Computed values

When hexagonal barium strontium copper selenide Ba₃SrCu₂Se₄ (P6₃22) is calculated with r²SCAN, the cell volume V is 583.8 Å³ and the number of formula units Z is 2.
We ran r²SCAN on tetragonal neodymium rhodium germanide NdRhGe₃ (I4mm) and found that its unit cell volume (Z = 2) is 194.3 Å³.
We ran HSE on Co3Al2Si3O12 (Ia-3d) and found that its unit cell volume (Z = 8) is 1501 Å³.
We ran r²SCAN+D3(BJ) on cubic gallium orthovanadate (GaVO₄) (F4̄3m) and found that its unit cell volume is 530.9 Å³ and its number of formula units Z is 4.
When orthorhombic SnPb₂Pt₂NiCe₃ (Amm2) is calculated with r²SCAN, the cell volume (18 atoms) is 420.1 Å³ and the volume per atom is 23.34 Å³.
When trigonal bismuth indium selenide Bi₄InSe₇ (P3̄m1) is calculated with r²SCAN+rVV10, the unit cell volume (Z = 1) is 340.3 Å³.
We ran GGA-PBEsol on trigonal rubidium potassium platinum carbide RbKPtC₂ (P3m1) and found that its volume of the unit cell is 123.0 Å³, its number of formula units Z is 1 and its volume per atom is 24.61 Å³.
When rhombohedral Ga₂Al₂As₃Bi (R3m) is calculated with GFN1-xTB (tight binding), the unit-cell volume (hexagonal axes, Z = 3) is 623.5 Å³.
We ran r²SCAN+D3(BJ) on RaCaPd2O6 (P3m1) and found that its cell volume is 147.6 Å³ and its number of formula units Z is 1.
We ran GGA-PBEsol on tetragonal Ni-Cu-Sn compound Ni₂CuSn (P4/mmm) and found that its volume of the conventional unit cell is 51.29 Å³ and its number of atoms in the cell is 4.
When MgS2 (Pa-3) is calculated with vdW-DF3-opt2, the unit-cell volume is 226.2 Å³ and the number of atoms in the cell is 12.
We ran r²SCAN+rVV10 on Pd6AgAl2 (Fmmm) and found that its conventional cell volume is 526.3 Å³ and its number of atoms in the cell is 36.